Simulation summary

Zr-Rh-In compound ZrRhIn5 (space group P4/mmm) / DFT-r2SCAN / electron occupation of the 5p subshell per indium atom: 2.0 / band center ε_5p − EF of occupied In states: -3.82 eV
strontium iron tantalum oxide Sr2FeTaO6 (space group P21/c) / r2SCAN+U / electron occupation of the 3d subshell per iron atom: 5.6 / DOS-weighted average of E − E_VBM over occupied Fe 3d states: -5.51 eV / electron occupation of the 5d subshell per tantalum atom: 2.4 / DOS-weighted average of E − E_VBM over occupied Ta 5d states: -3.68 eV / electron occupation of the 2p subshell per oxygen atom: 5.1 / DOS-weighted average of E − E_VBM over occupied O 2p states: -2.20 eV
Ca-Pd-Au compound Ca5Pd2Au2 (space group Cmce) / DFT-r2SCAN / electron occupation of the 4d subshell per palladium atom: 9.7 / band center ε_4d − EF of occupied Pd states: -2.84 eV / electron occupation of the 5d subshell per gold atom: 9.9 / band center ε_5d − EF of occupied Au states: -4.84 eV
Te2SO4F6 (space group P212121) / DFT-r2SCAN / electron occupation of the 5s subshell per tellurium atom: 1.6 / DOS-weighted average of E − E_VBM over occupied Te 5s states: -8.11 eV / electron occupation of the 5p subshell per tellurium atom: 1.5 / DOS-weighted average of E − E_VBM over occupied Te 5p states: -5.11 eV / electron occupation of the 3p subshell per sulfur atom: 1.2 / DOS-weighted average of E − E_VBM over occupied S 3p states: -6.02 eV
NbPd6Ga (space group P4/mmm) / DFT-r2SCAN / electron occupation of the 4d subshell per niobium atom: 3.9 / band center ε_4d − EF of occupied Nb states: -3.63 eV / electron occupation of the 4d subshell per palladium atom: 9.2 / band center ε_4d − EF of occupied Pd states: -3.46 eV / electron occupation of the 4s subshell per gallium atom: 1.3 / band center ε_4s − EF of occupied Ga states: -6.71 eV
magnesium indium chromium oxide MgInCrO4 (space group P4122) / r2SCAN+U / electron occupation of the 2p subshell per oxygen atom: 5.1 / DOS-weighted average of E − E_VBM over occupied O 2p states: -3.06 eV
Sc-Hf-Ag compound Sc4HfAg (space group P4/mmm) / DFT-r2SCAN / electron occupation of the 3d subshell per scandium atom: 1.8 / band center ε_3d − EF of occupied Sc states: -0.96 eV / electron occupation of the 5d subshell per hafnium atom: 3.2 / band center ε_5d − EF of occupied Hf states: -1.11 eV / electron occupation of the 4d subshell per silver atom: 9.8 / band center ε_4d − EF of occupied Ag states: -5.29 eV
Fr2BePo2 (space group Ibam) / r2SCAN+rVV10 / electron occupation of the 6p subshell per polonium atom: 4.7 / DOS-weighted average of E − E_VBM over occupied Po 6p states: -1.33 eV
sodium thulium yttrium oxide Na3Tm2YO6 (space group C2/m) / DFT-r2SCAN / electron occupation of the 5d subshell per thulium atom: 1.3 / DOS-weighted average of E − E_VBM over occupied Tm 5d states: -1.79 eV / electron occupation of the 4d subshell per yttrium atom: 1.3 / DOS-weighted average of E − E_VBM over occupied Y 4d states: -1.76 eV / electron occupation of the 2p subshell per oxygen atom: 5.0 / DOS-weighted average of E − E_VBM over occupied O 2p states: -1.18 eV
C16H22CuN4O10 (space group P-1) / r2SCAN+rVV10 / electron occupation of the 2p subshell per carbon atom: 2.5 / DOS-weighted average of E − E_VBM over occupied C 2p states: -5.64 eV / electron occupation of the 2p subshell per oxygen atom: 4.8 / DOS-weighted average of E − E_VBM over occupied O 2p states: -3.77 eV
Ta2CTe2 (space group R-3m) / r2SCAN+rVV10 / electron occupation of the 5p subshell per tellurium atom: 4.2 / band center ε_5p − EF of occupied Te states: -3.48 eV
LiBiAs2O7 (space group C2) / DFT-r2SCAN / electron occupation of the 6s subshell per bismuth atom: 1.8 / DOS-weighted average of E − E_VBM over occupied Bi 6s states: -7.95 eV / electron occupation of the 6p subshell per bismuth atom: 1.2 / DOS-weighted average of E − E_VBM over occupied Bi 6p states: -4.28 eV / electron occupation of the 4s subshell per arsenic atom: 0.5 / DOS-weighted average of E − E_VBM over occupied As 4s states: -9.04 eV
Ba-Ca-Au-Sn compound Ba2CaAu3Sn4 (space group P-4m2) / DFT-r2SCAN / electron occupation of the 5p subshell per barium atom: 6.0 / band center ε_5p − EF of occupied Ba states: -13.66 eV / electron occupation of the 5d subshell per gold atom: 9.7 / band center ε_5d − EF of occupied Au states: -4.60 eV / electron occupation of the 5s subshell per tin atom: 1.7 / band center ε_5s − EF of occupied Sn states: -7.00 eV
Nb5Si3N (space group P63/mcm) / DFT-r2SCAN / electron occupation of the 4d subshell per niobium atom: 4.2 / band center ε_4d − EF of occupied Nb states: -3.11 eV / electron occupation of the 3p subshell per silicon atom: 2.8 / band center ε_3p − EF of occupied Si states: -3.81 eV / electron occupation of the 2p subshell per nitrogen atom: 4.0 / band center ε_2p − EF of occupied N states: -5.84 eV
V2Cr4C3P3 (space group C2/c) / DFT-r2SCAN / electron occupation of the 3p subshell per phosphorus atom: 3.6 / band center ε_3p − EF of occupied P states: -4.40 eV
yttrium zinc neptunium oxide YZnNpO6 (space group P-31c) / DFT-r2SCAN / electron occupation of the 4d subshell per yttrium atom: 1.0 / DOS-weighted average of E − E_VBM over occupied Y 4d states: -2.69 eV / electron occupation of the 3d subshell per zinc atom: 9.9 / DOS-weighted average of E − E_VBM over occupied Zn 3d states: -4.45 eV / electron occupation of the 6d subshell per neptunium atom: 1.7 / DOS-weighted average of E − E_VBM over occupied Np 6d states: -3.72 eV
La2Ir5Ge4 (space group Fmmm) / DFT-r2SCAN / electron occupation of the 4s subshell per germanium atom: 1.4 / band center ε_4s − EF of occupied Ge states: -9.83 eV / electron occupation of the 4p subshell per germanium atom: 2.7 / band center ε_4p − EF of occupied Ge states: -4.36 eV
cobalt manganese aluminum oxide CoMnAlO4 (space group P4122) / r2SCAN+U / electron occupation of the 2p subshell per oxygen atom: 5.2 / DOS-weighted average of E − E_VBM over occupied O 2p states: -4.50 eV
La5Ni5Cu2 (space group C2/m) / DFT-r2SCAN / electron occupation of the 3d subshell per copper atom: 9.7 / band center ε_3d − EF of occupied Cu states: -3.32 eV
Sr5NbN5 (space group Pbcm) / DFT-r2SCAN / electron occupation of the 4d subshell per niobium atom: 3.1 / DOS-weighted average of E − E_VBM over occupied Nb 4d states: -2.55 eV / electron occupation of the 2p subshell per nitrogen atom: 4.6 / DOS-weighted average of E − E_VBM over occupied N 2p states: -1.32 eV
K2Ag2HfS4 (space group C222) / r2SCAN+rVV10 / electron occupation of the 3p subshell per potassium atom: 6.0 / DOS-weighted average of E − E_VBM over occupied K 3p states: -13.75 eV / electron occupation of the 4d subshell per silver atom: 9.7 / DOS-weighted average of E − E_VBM over occupied Ag 4d states: -3.52 eV / electron occupation of the 5d subshell per hafnium atom: 3.0 / electron occupation of the 3p subshell per sulfur atom: 4.9
Tl2UGeS4 (space group P2/m) / r2SCAN+rVV10 / electron occupation of the 6s subshell per thallium atom: 1.9 / DOS-weighted average of E − E_VBM over occupied Tl 6s states: -5.16 eV / electron occupation of the 6p subshell per thallium atom: 0.9 / electron occupation of the 6d subshell per uranium atom: 2.4 / electron occupation of the 5f subshell per uranium atom: 2.9 / DOS-weighted average of E − E_VBM over occupied U 5f states: -1.03 eV
La-Ag-In compound La12AgIn3 (space group P4/mmm) / DFT-r2SCAN / electron occupation of the 5d subshell per lanthanum atom: 2.3 / band center ε_5d − EF of occupied La states: -0.99 eV / electron occupation of the 4f subshell per lanthanum atom: 0.1 / band center ε_4f − EF of occupied La states: -0.73 eV / electron occupation of the 4d subshell per silver atom: 9.7 / band center ε_4d − EF of occupied Ag states: -4.49 eV
C13H10Cl2N2PtS (space group P-1) / r2SCAN+rVV10 / electron occupation of the 2p subshell per carbon atom: 2.8 / DOS-weighted average of E − E_VBM over occupied C 2p states: -4.95 eV / electron occupation of the 3p subshell per sulfur atom: 3.7 / DOS-weighted average of E − E_VBM over occupied S 3p states: -3.88 eV / electron occupation of the 3p subshell per chlorine atom: 5.3 / DOS-weighted average of E − E_VBM over occupied Cl 3p states: -2.74 eV